Compound & Symmetry & Case & Method & Work function Φ [eV] \\
\hline
ScFe4Si2 & Pnnm, orthorhombic & (010) slab, outermost layer Sc, subsurface Fe & r2SCAN meta-GGA & 3.32 \\